crystal, symmetry, functional, result
Co(C4H6N8)(N3)2, #2, HSE06, calculated band gap 3.50 eV
InGa5P6 (indium gallium phosphide), #25, LDA, calculated maximum bandgap in the neighbourhood of the Fermi energy 1.254 eV; calculated ε(lowest unoccupied) − ε(highest occupied) 1.254 eV